Calculated properties

With LAK, we obtain for CsKTeBr4I2 (space group I-4m2) a unit cell volume (Z = 2) of 712.3 Å³ and a volume per atom of 39.57 Å³.
Calculations on monoclinic ZnCu16Sr7O24 (space group Cm) with r2SCANh yield a cell volume V (Z = 2) of 1242 Å³.
With PET-OMAD-S (machine-learned potential), we obtain for orthorhombic MgHgSeTe (space group Pmm2) a unit cell volume of 122.3 Å³ and a number of formula units Z of 1.
Calculations on rhombohedral Pt2Li5H12 (space group R-3m) with r²SCAN yield a volume of the unit cell (hexagonal axes, Z = 3) of 493.1 Å³ and a volume per atom of 8.650 Å³.